First-principles data

r2SCAN+rVV10 gives PbSO3 (Pnma) a cell volume (20 atoms) of 290.4 Å³.

LDA predicts that AlInPSb (No. 160) has a volume of the unit cell (hexagonal axes) of 635.9 Å³ and a number of formula units Z of 6.

LAK predicts that AlGaTe<sub>2</sub> (No. 140) has a cell volume V of 516.2 Å³ and a number of formula units Z of 4.

GGA-PBEsol predicts that ordered AlAs<sub>0.5</sub>Sb<sub>0.5</sub> (No. 160) has a cell volume (hexagonal axes) of 312.5 Å³ and a number of atoms in the cell of 12.

PET-OMat-S (machine-learned potential) gives Mo7Al (Fm-3m) a volume of the conventional unit cell of 507.4 Å³, a number of formula units Z of 4 and a volume per atom of 15.85 Å³.

GGA-PBEsol predicts that Ti<sub>3</sub>TaN<sub>4</sub> (No. 25) has a cell volume (Z = 1) of 78.84 Å³ and a volume per atom of 9.855 Å³.

GGA-PBEsol predicts that Ta<sub>3</sub>N<sub>2</sub>S (No. 194) has a volume of the conventional unit cell (Z = 2) of 143.7 Å³.

r2SCAN+rVV10 predicts that SbBSe (No. 166) has a volume of the conventional unit cell (hexagonal axes) of 343.0 Å³, a number of formula units Z of 6 and a volume per atom of 19.05 Å³.

r²SCAN predicts that Ga<sub>7</sub>Pt<sub>12</sub>Ba<sub>2</sub> (No. 174) has a unit cell volume of 367.9 Å³ and a number of atoms in the cell of 21.

PBE+U gives AlAu<sub>3</sub>GdBe<sub>6</sub> (No. 167) a cell volume V (hexagonal axes, 66 atoms) of 964.9 Å³.

r²SCAN predicts that Sn<sub>3</sub>PdRh<sub>2</sub>La<sub>2</sub> (No. 38) has a volume of the unit cell (16 atoms) of 377.7 Å³ and a volume per atom of 23.61 Å³.

HSEsol predicts that Y<sub>2</sub>OH<sub>4</sub> (No. 166) has a conventional cell volume (hexagonal axes) of 197.9 Å³ and a number of atoms in the cell of 21.

LDA gives ordered Al<sub>0.4</sub>Ga<sub>0.6</sub>N (No. 160) a unit-cell volume (hexagonal axes) of 324.2 Å³, a number of atoms in the cell of 30 and a volume per atom of 10.81 Å³.

revPBE gives PdNiGeSi (No. 31) a unit-cell volume (8 atoms) of 118.3 Å³.

GGA-PBE predicts that CuCs<sub>3</sub>O<sub>3</sub> (No. 146) has a cell volume V (hexagonal axes) of 611.3 Å³ and a number of formula units Z of 3.

MS1 gives ZrFe4Pd (F-43m) a conventional cell volume (24 atoms) of 326.5 Å³.

r²SCAN predicts that Zn<sub>3</sub>La<sub>2</sub>Si<sub>6</sub> (No. 63) has a unit-cell volume (Z = 4) of 847.4 Å³ and a volume per atom of 19.26 Å³.

GGA-PBE gives ordered Zr<sub>0.25</sub>Ti<sub>0.75</sub>O<sub>2</sub> (No. 121) a cell volume of 253.4 Å³ and a number of atoms in the cell of 24.

GGA-PBE gives In<sub>3</sub>Fe<sub>4</sub>C<sub>2</sub> (No. 123) a cell volume V of 244.6 Å³ and a number of formula units Z of 2.

rVV10 predicts that TePI (No. 156) has a volume of the unit cell of 91.88 Å³, a number of atoms in the cell of 3 and a volume per atom of 30.63 Å³.

PET-OMAD-S (machine-learned potential) gives HgMg<sub>2</sub>Se<sub>2</sub>S (No. 36) a unit cell volume (Z = 4) of 617.8 Å³.

PET-OMat-S (machine-learned potential) predicts that Zn<sub>2</sub>NiPd (No. 123) has a cell volume (Z = 1) of 52.97 Å³ and a volume per atom of 13.24 Å³.

GGA-PBEsol gives Al<sub>2</sub>AgCuMg<sub>2</sub> (No. 12) a cell volume V (Z = 2) of 200.2 Å³.

r2SCAN+U predicts that Ni<sub>8</sub>Rb<sub>9</sub>O<sub>17</sub> (No. 8) has a volume of the conventional unit cell of 2731 Å³ and a number of atoms in the cell of 136.